r²SCAN run on Ti2NiAu [P4mm] finished: resistivity from phonons at 300 K (in the basal plane) = 20.80 μΩ cm, resistivity from phonons at 300 K (along c) = 37.44 μΩ cm, electron-phonon coupling constant λ = 0.303, electrons' mean free path at 300 K = 5.818 nm
r²SCAN run on francium tin iodide Fr2SnI4, film, in (100) orientation,, film thickness ~9 Å, plane indexed on the ordered lattice, Cl replacing the outermost I atoms finished: electron affinity = 3.06 eV
revTPSS run on Fe3C-type Pd3Si finished: density = 10.18 g/cm³, states at Fermi level = 0.19 per eV per atom [lab value: density = 10.12 g/cm³ (cementite (D011), calculated from X-ray cell)]
GGA-PBEsol run on U2AsPS2 [P4/nmm], superlattice with a 1 + 1 repeat finished: density = 9.691 g/cm³, mean distance to the nearest neighbour = 2.697 Å, lattice constant a = 3.759 Å, lattice constant c = 15.67 Å, mean distance from As to its 8 nearest neighbours = 2.829 Å, mean distance from P to its 8 nearest neighbours = 2.767 Å
r²SCAN+rVV10 run on film of hexagonal Hf(10-11) on orthorhombic BiNbO4(010) (remark: this method failed a lab check: work of separation) finished: work of separation = 3.18 J/m²
r²SCAN+rVV10 run on molybdenum manganese antimonide MoMnSb2 [Pnnm] finished: magnetic moment = 0.00 μB/atom
r²SCAN run on lanthanum magnesium silicide LaMg2Si2 [I4/mmm] finished: quadrupole coupling size (Mg) = 2.10 MHz, highest NQR line (Mg) = 0.631 MHz, field gradient Vzz (Si) = 3.50 ×10²¹ V/m², field gradient's asymmetry (Si) = 0.00
r²SCAN run on ZrSi2-type LuGe2 finished: width of hyperbolic range = 0.00 eV, mean interband ε2 from 800 to 2500 nm = 33
HSE06 with spin–orbit coupling run on BaS [Pm-3m], electrons finished: Seebeck coefficient at 600 K (doping 1e+18 per cm³) = -557 μV/K, Seebeck coefficient at 600 K (doping 1e+19 per cm³) = -360 μV/K, Seebeck coefficient at 600 K (doping 1e+20 per cm³) = -175 μV/K, Seebeck coefficient at 600 K (doping 1e+21 per cm³) = -53 μV/K
HSE run on scandium bismuth selenide ScBi2Se4 [R-3m] (remark: doubtful: it includes the strain energy of another functional's geometry) finished: formation energy = -0.76 eV/atom
r²SCAN run on Ta-Pt compound Ta5Pt [Cmmm] finished: density of states within about 0.2 eV of the Fermi level = 0.735 states/eV per atom, shear modulus (Hill average) = 73.00 GPa, Young's modulus (Hill average) = 197.5 GPa, Poisson's ratio (Hill average) = 0.353, longitudinal speed of sound in a polycrystal = 4.280 km/s, transverse speed of sound in a polycrystal = 2.041 km/s
r²SCAN+rVV10 run on amorphous Zn53Sn47 oxide (remark: a learned potential made the glass; this method failed its lab check; its conductivities tend to be low) finished: Allen-Feldman thermal conductivity (600 K) = 0.929 W/(m K)
r²SCAN run on barium silver fluoride Ba2Ag2F7 [C2/m] finished: volume = 17.1 Å³/atom
HSE06 with spin–orbit coupling run on Ca3Rh(CN)3 [P63/m], electrons finished: Seebeck coefficient at 300 K (doping 1e+18 per cm³) = -467 μV/K, Seebeck coefficient at 300 K (doping 1e+19 per cm³) = -272 μV/K, Seebeck coefficient at 300 K (doping 1e+20 per cm³) = -105 μV/K, Seebeck coefficient at 300 K (doping 1e+21 per cm³) = -25 μV/K
r²SCAN-L run on Cu2TeCl6, sheet finished: electron affinity = 4.42 eV
r²SCAN+rVV10 run on BiO(NO3) [Aem2] finished: electron effective mass = 1.00 m_e
r²SCAN run on GaAsO4 [C2221], (011) surface, ending in half a plane of O over O, from the bulk band edges finished: surface electron affinity = 5.36 eV
r²SCAN run on Sc2Ti4Ge3C3 [C2/c] finished: resistivity times mean free path along worst axis = 39.4 ×10⁻¹⁶ Ω m²
HSE06 with spin–orbit coupling run on TaRuAs [F-43m] finished: undoped conductivity over relaxation time (900 K) = 0.0049 ×10¹⁸ per Ω m s
r²SCAN+U run on Mo2O2(PO4)(P2O7) [P-1] finished: elastic constant (C24) = 8.5 GPa, elastic constant (C25) = -0.3 GPa, elastic constant (C26) = 1.2 GPa, elastic constant (C34) = 6.3 GPa, elastic constant (C35) = 11.1 GPa, elastic constant (C36) = -11.8 GPa
HSE06 with spin–orbit coupling run on SrP3 [C2/m], holes finished: Seebeck coefficient at 900 K (doping 1e+18 per cm³) = 485 μV/K, Seebeck coefficient at 900 K (doping 1e+19 per cm³) = 468 μV/K, Seebeck coefficient at 900 K (doping 1e+20 per cm³) = 272 μV/K, Seebeck coefficient at 900 K (doping 1e+21 per cm³) = 75 μV/K
r²SCAN run on yttrium silver tungsten oxide YAgW2O8 [C2/m] finished: electron mass (at 2° from the normal to the bc plane) = 1.6 m_e, electron mass (at 2° from c) = 3.8 m_e, electron mass (along b) = 4.3 m_e
r²SCAN run on LiSr3Be3(BO3)3F4 [R3m] (remark: signs depend on the cell's orientation) finished: ions' part of the Pockels coefficient (r33) = -0.57 pm/V, ions' part of the Pockels coefficient (r22) = -0.18 pm/V, ions' part of the Pockels coefficient (r13) = -0.12 pm/V, ions' part of the Pockels coefficient (r51) = -0.10 pm/V
r²SCAN run on Li2YPaSe4 [P2/m] finished: nearest neighbours (Li–Se) = 2.79 Å, nearest neighbours (Y–Se) = 2.87 Å, nearest neighbours (Pa–Se) = 2.91 Å
HISS run on magnesium cadmium mercury selenide MgCd2Hg2Se5 [I-4m2] finished: elastic Debye temperature = 186.8 K
GGA-PBEsol run on Cr-Co compound CrCo3 [I4/mmm] (remark: doubtful) finished: formation energy = 0.02 eV/atom
r²SCAN+rVV10 shifted to the HSE06 gap run on cesium cerium iodide Cs2CeI6 [Fm-3m] finished: refractive index at long wavelengths = 2.10, electronic permittivity = 4.40, refractive index at 589 nm = 2.49, onset of direct absorption at 1 per μm = 2.02 eV, calculated onset above band gap = 0.23 eV, onset of direct absorption at 10 per μm = 2.25 eV
r²SCAN run on neodymium rhodium germanide NdRh2Ge2 [I4/mmm], (101) surface plane, terminated by a half-occupied layer of Nd over Rh finished: tensile surface stress averaged over directions = 0.3 N/m
r²SCAN+rVV10 run on film of tetragonal Sn(101) on hexagonal TaS2(0001) finished: work of separation = 0.953 J/m², shortest distance across = 2.66 Å, contact potential = -1.78 eV
r²SCAN+rVV10 run on Li3CuAt4 [I-42m] finished: volume = 33.8 Å³/atom
MACE-MPA-0 (machine-learned potential) run on Rh-Cu-Ti compound Rh3CuTi4 [P4/mmm] finished: lowest optical phonon at the zone centre (negative if imaginary) = 66.39 cm⁻¹
MS1 run on hafnium tantalum niobium carbide Hf2Ta3Nb2C7 [R-3m] finished: density of states within about 0.4 eV of the Fermi level = 0.280 states/eV per atom